When Al2TaTi5C4 (space group P3m1, no. 156) is calculated with r²SCAN+SOC, the volume of the unit cell is 152.8 Å³ and the number of atoms in the cell is 12.